DFT results

[r2SCAN+rVV10 with HSE06 band edges] ordered Ga0.8Al0.2Sb [R3m, #160], Vac_Al, Δμ at the growth limit of lowest defect ΔH_f: formation energy at the VBM for charge state +1 = 2.54 eV, formation energy at the VBM for charge state 0 = 2.55 eV, formation energy at the VBM for charge state -1 = 2.57 eV, formation energy at the VBM for charge state -2 = 2.78 eV, formation energy at the VBM for charge state -3 = 3.33 eV
[r2SCAN with the coupling to phonons] zirconium titanium nitride (ZrTiN2) [P4/mmm, #123]: r2SCAN electronic specific heat coefficient γ, including any spin-orbit correction = 8.03 mJ/(mol K²)